compound & symmetry & method & result \\
\hline
Tl3Y2NpTe6 & C2/m & r²SCAN+rVV10 & separation of the two highest valence bands in the VBM spin channel 0.20 eV \\
AlMoF6 & Fm-3m & r²SCAN+U & separation of the two highest valence bands in the VBM spin channel 0.11 eV \\
Sr3Cu3(PO4)4 & C2/c & r²SCAN & separation of the two highest valence bands in the VBM spin channel 0.00 eV \\
UHTe2 & R3m & r²SCAN+rVV10 & separation of the two highest valence bands in the VBM spin channel 0.00 eV \\
Cs3OsF7 & P4/mbm & r²SCAN & separation of the two highest valence bands in the VBM spin channel 0.00 eV; splitting between the highest spin-up and highest spin-down valence states 0.61 eV \\
Ag3FeF8 & P1 & r²SCAN+U & separation of the two highest valence bands in the VBM spin channel 0.30 eV \\
CrMoSiO6 & P42nm & r²SCAN+U & separation of the two highest valence bands in the VBM spin channel 0.43 eV \\
Li2MnNpO6 & R3 & r²SCAN & separation of the two highest valence bands in the VBM spin channel 0.29 eV; splitting between the highest spin-up and highest spin-down valence states 0.46 eV \\
K2Sc2NpO6 & C2/m & r²SCAN & separation of the two highest valence bands in the VBM spin channel 0.05 eV \\
CuHF3 & P21/c & r²SCAN & separation of the two highest valence bands in the VBM spin channel 0.00 eV \\
GaCrRuO6 & P42nm & r²SCAN+U & separation of the two highest valence bands in the VBM spin channel 0.05 eV \\
PtRhSnO6 & P42nm & r²SCAN & separation of the two highest valence bands in the VBM spin channel 0.00 eV \\
K2Er2PaS6 & C2/m & r²SCAN+rVV10 & separation of the two highest valence bands in the VBM spin channel 2.32 eV; splitting between the highest spin-up and highest spin-down valence states 2.29 eV \\
Ra2Cu2US5 & C2/m & r²SCAN & separation of the two highest valence bands in the VBM spin channel 0.30 eV \\
Ce2CdO2Se2 & P42/nmc & r²SCAN & separation of the two highest valence bands in the VBM spin channel 0.00 eV \\
Na3PuCl8 & P2 & r²SCAN+rVV10 & separation of the two highest valence bands in the VBM spin channel 0.06 eV \\
Zn3MnS4 & P3m1 & r²SCAN & separation of the two highest valence bands in the VBM spin channel 0.04 eV \\
Mg2MnSe3 & Imm2 & r²SCAN+rVV10 & separation of the two highest valence bands in the VBM spin channel 0.04 eV \\
K3Bi3USe8 & R-3m & r²SCAN+rVV10 & separation of the two highest valence bands in the VBM spin channel 0.00 eV \\
Rb2(PF6)F2 & C2/m & r²SCAN & separation of the two highest valence bands in the VBM spin channel 0.23 eV; splitting between the highest spin-up and highest spin-down valence states 0.48 eV \\
Li2MnNpS4 & P2/m & r²SCAN & separation of the two highest valence bands in the VBM spin channel 0.18 eV \\
CePaS4 & I41/amd & r²SCAN & separation of the two highest valence bands in the VBM spin channel 0.00 eV \\
Nd3FeGaS7 & P63 & r²SCAN & separation of the two highest valence bands in the VBM spin channel 0.81 eV \\
K4CeAc3O8 & R-3m & r²SCAN+U & separation of the two highest valence bands in the VBM spin channel 2.50 eV; splitting between the highest spin-up and highest spin-down valence states 2.50 eV \\